Simulation summary

compound & symmetry & system & method & remark & result \\
\hline
InMgSb & R3m & -2.4% biaxial strain in the (0001) plane & PET-OMat-S (machine-learned potential) & - & strain energy per atom 4.764 meV atom⁻¹; mean biaxial stress (tension positive) -1.120 GPa \\
monoclinic Ag$_{4}$Cd$_{2}$Sn$_{2}$SOTe$_{6}$ & Cm & - & GGA-PBEsol & - & volume 28.8 A^3/atom \\
BaMg4Zn4 & P42/nmc & - & r²SCAN & - & compression modulus 40 GPa \\
orthorhombic La-Ag-In compound LaAgIn & Imm2 & - & r²SCAN & - & partial DOS of La 5d states at E$_{F}$ per eV and La atom 0.88; partial DOS of La 4f states at E$_{F}$ per eV and La atom 0.064; partial DOS of Ag 4d states at E$_{F}$ per eV and Ag atom 0.036; partial DOS of In 5s states at E$_{F}$ per eV and In atom 0.013; partial DOS of In 5p states at E$_{F}$ per eV and In atom 0.23 \\
tetragonal scandium gallium telluride (Sc$_{5}$GaTe$_{4}$) & I4/m & - & r²SCAN & - & rigidity modulus 39.4 GPa; Young modulus 98.2 GPa; Poisson ratio (ν) 0.25; ρ$_{calc}$ 5.39 g/cm³; K 64.3 GPa; universal anisotropic index 0.60 \\
monoclinic NbSbO$_{4}$ & Cm & antimony-121 Mössbauer spectra & r²SCAN & - & Sb isomer shift relative to InSb -4.40 mm/s; antimony nuclear quadrupole coupling e²Qq 11.91 mm/s; V$_{zz}$ at the Sb nucleus -27.2 ×10²¹ V/m²; (V$_{xx}$ − V$_{yy}$)/V$_{zz}$ at the Sb site 0.29 \\
AlSiSb & P-3m1 & - & MACE-MPA-0 (machine-learned potential) & - & E$_{f}$ 0.07 eV atom⁻¹ \\
β-calcium tetraborate & - & - & r²SCAN & - & single-crystal elastic constant C11 287 GPa; single-crystal elastic constant C12 59.9 GPa; single-crystal elastic constant C13 44.6 GPa; single-crystal elastic constant C22 340 GPa; single-crystal elastic constant C23 43.4 GPa; single-crystal elastic constant C33 385 GPa \\
rhombohedral Ba$_{2}$Pd$_{6}$SiAs & R$\bar{3}$m & (10$\bar{1}$0) surface plane, d$_{slab}$ = 7.7 Å & r2SCAN+SOC & doubtful: it includes the strain energy of another functional's geometry & surface formation energy 1.02 J/m^2 \\
orthorhombic sodium platinum selenide (Na$_{2}$PtSe$_{2}$) & Cmc2$_{1}$ & - & HSE & - & optical permittivity ε$_{opt}$ 6.15; n 2.48; optical birefringence 0.852; reflectance in the transparent region below the gap 0.181; electronic part of the polarisability (α$_{el}$) 17.0 Å³ per formula unit \\
GaS/GeH heterobilayer & - & - & r2SCAN+rVV10 & - & E$_{b}$ 8.31 meV/Å²; interlayer distance 2.745 Å; interface dipole (ID) -0.027 eV \\
C2/c Li3TaO4(001) on R3m GeTe(11-20) & - & - & r2SCAN+rVV10 & - & ideal work of separation 0.396 J/m^2; d$_{min}$ (film–substrate) 1.90 Å; dipole-induced potential shift at the interface -0.889 eV \\
hexagonal cesium cerium sulfide (CsCeS$_{2}$) & P6$_{3}$/mmc & - & r2SCAN+rVV10 & - & electron effective mass m* 0.84 m₀ \\
La2ZnTiO6 & P21/c & Zn vacancy, in the growth that favours it most & r2SCAN with HSE06 band edges & further charges may be stable & formation energy at the VBM for charge state +4 1.73 eV; formation energy at the VBM for charge state +2 2.09 eV; formation energy at the VBM for charge state +1 3.06 eV; formation energy at the VBM for charge state 0 4.04 eV; formation energy at the VBM for charge state -2 5.11 eV \\
orthorhombic cesium lutetium silver telluride (CsLuAgTe$_{3}$) & Cmcm & - & r2SCAN+rVV10 & - & plasma frequency ω$_{p}$ 2.16 eV; square root of the mean-square Fermi velocity 4.22 ×10⁵ m/s; interconnect figure of merit ρλ 50.0 ×10⁻¹⁶ Ω m²; ħω_p,min 0.26 eV; max. plasma freq. 2.83 eV; electrical resistivity times electron mean free path (ρ·λ) for transport along the best axis 27.5 ×10⁻¹⁶ Ω m² \\
monoclinic rubidium ytterbium fluoride (Rb$_{3}$YbF$_{6}$) & P2$_{1}$/c & - & r²SCAN & - & density-of-states mass of conduction electrons 29 m₀; N$_{c}$ at 300 K 4e+21 cm^-3; energy offset of the next same-spin conduction band 0.00 eV; energy separation to the opposite-spin conduction band minimum 3.69 eV; hole density-of-states effective mass 37 m₀; hole effective density of states (Nv) at 300 K 5.7e+21 cm^-3 \\
Sn$_{0.125}$Cd$_{0.875}$S & P6$_{3}$mc & configurationally random alloy & HSE & The cell didn't keep the structure that is given, since its atoms moved up to 1.8 Å from their sites, so its values are those of a distorted form & calculated fundamental gap including spin–orbit effects 1.49 eV \\
tetragonal yttrium scandium tin carbide (Y$_{2}$Sc$_{2}$Sn$_{2}$C) & I4/mmm & - & HSE & - & calculated fundamental gap including spin–orbit effects 0.00 eV \\
RaLa3Ni2O8 & Amm2 & - & r2SCAN+U & - & average QTAIM charge of Ra 1.56 e; average QTAIM charge of La 2.12 e; average QTAIM charge of Ni 1.34 e; average QTAIM charge of O -1.32 e \\
trigonal strontium mercury neptunium iodide (SrHgNpI$_{6}$) & P312 & - & r2SCAN+rVV10 & - & separation of the two highest valence bands in the VBM spin channel 0.12 eV \\
Pb3Yb4O12 & P-1 & - & HSE & - & calculated lowest direct bandgap 2.60 eV \\
Hf6ON & R-3 & - & r²SCAN & - & imaginary dielectric function ε$_{2}$ (interband only) at 0.5 eV 21; imaginary dielectric function ε$_{2}$ (interband only) at 0.75 eV 24; imaginary dielectric function ε$_{2}$ (interband only) at 1 eV 30; imaginary dielectric function ε$_{2}$ (interband only) at 1.25 eV 25; imaginary dielectric function ε$_{2}$ (interband only) at 1.5 eV 25; imaginary dielectric function ε$_{2}$ (interband only) at 2 eV 18 \\
orthorhombic titanium iron aluminum antimonide (Ti$_{3}$Fe$_{3}$AlSb$_{3}$) & Imm2 & (132) surface plane, spin-unpolarized & r²SCAN & may be polar & surface formation energy 1.52 J/m^2 \\
monoclinic MnSbSe$_{4}$ & C2/m & calculated at 300 K & r2SCAN+rVV10 & metallic, and in good metals electrons carry most of the heat; the lattice part leaves out scattering by electrons, so may be too high & phonon thermal conductivity in the a direction inside one 100 nm grain 0.76 W/m·K; intragranular κ$_{lat}$ along the b axis (grain size 100 nm) 7.4 W/m·K; intragrain lattice thermal conductivity along c for a grain size of 100 nm 5.6 W/m·K \\
tetragonal Mg-Hf-Pd compound MgHf$_{2}$Pd$_{9}$ & P4/mmm & - & r²SCAN & - & unit-cell edge length a 3.975 Å; c-axis length 11.86 Å \\
AlNS2Cl6 & P21/m & - & r2SCAN+rVV10 & - & closest N–S contact distance 1.53 Å; closest S–Cl contact distance 2.02 Å; closest Al–Cl contact distance 2.13 Å \\
tetragonal lanthanum iridium platinum germanide (La$_{2}$Ir$_{3}$PtGe$_{4}$) & P$\bar{4}$m2 & - & r²SCAN & - & imaginary dielectric function ε$_{2}$ (interband only) at 3 eV 12; imaginary dielectric function ε$_{2}$ (interband only) at 5 eV 9.4 \\
TiSnTe4 & Cmc21 & - & HSE & - & calculated minimum direct energy gap 0.685 eV \\
Cs2CeScSe4 & P-3m1 & - & r2SCAN+rVV10 & - & formation energy relative to the convex hull 31 meV atom⁻¹; crystal binding energy relative to isolated atoms 4.53 eV atom⁻¹; ρ$_{calc}$ 5.02 g/cm³ \\
CeCo2As2 & I4/mmm & - & r²SCAN & - & occupied As 4s band centre relative to E$_{F}$ -12.26 eV; occupation n_4p per As atom 3.6; occupied As 4p band centre relative to E$_{F}$ -4.61 eV \\
orthorhombic lutetium ruthenium boride (LuRuB$_{4}$) & Pbam & - & r²SCAN & - & L* value 71; a* 0.00; b* coordinate in CIELAB colour space -2; C*$_{ab}$ 2 \\
rhombohedral Sr-La-Ni compound SrLa$_{3}$Ni$_{8}$ & R3m & - & r²SCAN & - & compression modulus 103 GPa \\